Crystal  Symmetry  Theory  Result
TaNb₂MoP₄  #25  PET-OMat-S (machine-learned potential)  unit cell volume (Z = 1) 125.7 Å³
tungsten dinitride (WN₂)  #181  r2SCANh  unit cell volume 185.2 Å³; number of atoms in the cell 9
PtCuSn2  Pnnm  DFT-PBE  unit cell volume (8 atoms) 160.3 Å³; volume per atom 20.03 Å³
Sc2InGa2N5  C2/m  DFT-PBEsol  unit cell volume (20 atoms) 215.7 Å³
Ga₂Al₂Te₅Se  #1  PET-OMat-S (machine-learned potential)  unit cell volume 318.6 Å³; number of atoms in the cell 10; volume per atom 31.86 Å³
Al₂NP  #160  DFT-r2SCAN  unit cell volume (hexagonal axes) 179.7 Å³; number of formula units Z 3
Zn₅S₄Se  #71  MACE-MPA-0 (machine-learned potential)  unit cell volume (20 atoms) 341.7 Å³; volume per atom 17.09 Å³
Ga3Al2P2Sb3  R3m  DFT-PBE  unit cell volume (hexagonal axes) 782.0 Å³; number of formula units Z 3
Lu₂Tl₂SSe₃  #156  DFT-r2SCAN  unit cell volume 217.6 Å³; number of formula units Z 1
VRuBi  #216  PET-MAD-S 1.6 (machine-learned potential)  unit cell volume (12 atoms) 231.8 Å³
Ca₂ZrSnO₆  #225  MACE-MPA-0 (machine-learned potential)  unit cell volume (40 atoms) 557.2 Å³; volume per atom 13.93 Å³
Li2AgSbO4  P-6m2  PET-MAD-S 1.6 (machine-learned potential)  unit cell volume 105.2 Å³; number of atoms in the cell 8; volume per atom 13.16 Å³
Sc2ZnGa2  C2/m  DFT-r2SCAN  unit cell volume (20 atoms) 367.0 Å³; volume per atom 18.35 Å³
Ti₅Ge₄  #62  DFT-r2SCAN  unit cell volume (Z = 4) 575.3 Å³
Mg2CdZn2Se5  I-4m2  MACE-MPA-0 (machine-learned potential)  unit cell volume 526.5 Å³; number of atoms in the cell 20
barium cuprate (BaCuO₂)  #129  DFT-r2SCAN  unit cell volume 118.1 Å³; number of formula units Z 2; volume per atom 14.76 Å³
alpha-zinc orthovanadate  -  DFT-HSE06  unit cell volume 581.9 Å³; number of atoms in the cell 52
LaNiPtSn₂  #11  DFT-r2SCAN  unit cell volume (10 atoms) 215.8 Å³
Y4PdGa12  Im-3m  DFT-r2SCAN  unit cell volume 631.7 Å³; number of atoms in the cell 34; volume per atom 18.58 Å³
1T-Nb₂CS₂  #164  r2SCAN+rVV10  unit cell volume (Z = 1) 83.70 Å³; volume per atom 16.74 Å³
Na3NbO8  I-42m  DFT-PBEsol  unit cell volume 293.1 Å³; number of atoms in the cell 24
orthorhombic lanthanum lutetium oxide  -  DFT-r2SCAN  unit cell volume (Z = 4) 294.6 Å³
TiCoSi₄  #38  DFT-PBE  unit cell volume 158.6 Å³; number of atoms in the cell 12
Hf2RePt  Cmmm  DFT-r2SCAN  unit cell volume (8 atoms) 141.7 Å³; volume per atom 17.71 Å³